Calculated properties

| formula | symmetry | theory | remark | result |
|---|---|---|---|---|
| (NO2)AsF6 (nitronium hexafluoroarsenate) | P-1 | r2SCAN+rVV10 | - | unit cell volume (Z = 1) 119.9 Å³; volume per atom 11.99 Å³ |
| Al3GaTiO8 | Cm | DFT (r2SCAN) | - | unit cell volume 272.0 Å³; number of formula units Z 2; volume per atom 10.46 Å³ |
| Li7Ge2B3O12 | P-4 | B3LYP | - | unit cell volume 211.9 Å³; number of atoms in the cell 24 |
| Ti4SnS7Se3 | P3m1 | rev-vdW-DF2 | - | volume of the conventional unit cell (15 atoms) 308.0 Å³; volume per atom 20.54 Å³ |
| Ti2Mn2FeSn | P-3m1 | DFT (r2SCAN) | - | volume of the conventional unit cell 91.68 Å³; number of formula units Z 1; volume per atom 15.28 Å³ |
| Co2Zn2Ge | P-3m1 | DFT (r2SCAN) | - | cell volume V (Z = 1) 66.33 Å³ |
| MoReB | Ima2 | DFT (r2SCAN) | - | unit cell volume 141.4 Å³; number of atoms in the cell 12; volume per atom 11.78 Å³ |
| TiW2Ge3Si3 | Cm | DFT (PBEsol) | - | cell volume V 257.4 Å³; number of formula units Z 2; volume per atom 14.30 Å³ |
| YGaF6 | Fm-3m | SevenNet-0 (machine-learned potential) | - | cell volume 552.4 Å³; number of formula units Z 4 |
| rock-salt rubidium fluoride | Fm-3m | DFT (r2SCAN) | - | volume of the conventional unit cell 179.0 Å³; number of formula units Z 4 |
| Mo2Sb3P2 | P1 | r2SCAN+rVV10 | - | unit-cell volume 1673 Å³; number of formula units Z 11 |
| HfTa2TiSi2 | Pmc2_1 | DFT (PBEsol) | - | volume of the unit cell 193.6 Å³; number of formula units Z 2 |
| YHfNO2 | I2_12_12_1 | DFT (PBEsol) | - | unit cell volume (20 atoms) 256.2 Å³; volume per atom 12.81 Å³ |
| La3Au3SbP2H3 | R3 | hybrid DFT (HSE06) | - | conventional cell volume (hexagonal axes, Z = 3) 676.0 Å³ |
| LiAgCuO2 | C2/m | DFT (r2SCAN) | - | cell volume 219.0 Å³; number of atoms in the cell 20 |
| CsRbBr2F2 | I4mm | DFT (r2SCAN) | - | unit-cell volume 347.5 Å³; number of formula units Z 2 |
| SrAgTeBr | P4/nmm | DFT (PBEsol) | - | unit cell volume (8 atoms) 216.1 Å³; volume per atom 27.01 Å³ |
| Sr4Sc4InGa3 | I4mm | PET-MAD-S 1.6 (machine-learned potential) | - | unit-cell volume 702.8 Å³; number of formula units Z 2 |
| Cs3AlF6 | Fm-3m | hybrid DFT (HSE06) | - | unit cell volume (Z = 4) 812.1 Å³ |
| Ba2Ni3O5 | Cmmm | PET-OMat-S (machine-learned potential) | doubtful: it relaxed to a cell whose proportions differ from the given one's by over 8% | volume of the conventional unit cell 306.6 Å³; number of atoms in the cell 20; volume per atom 15.33 Å³ |
| CsPbBr3 (cesium lead tribromide) | I4/mcm | DFT (r2SCAN) | - | conventional cell volume (20 atoms) 809.0 Å³; volume per atom 40.45 Å³ |
| B1 aluminum nitride | - | DFT (r2SCAN) | - | unit cell volume 65.84 Å³; number of formula units Z 4 |
| CuAu-I AlGaAs2 | - | DFT (LDA) | - | cell volume V (4 atoms) 88.62 Å³ |
| Hf2Ta2CN3 | Pmmm | AM05 | - | cell volume V (8 atoms) 88.01 Å³ |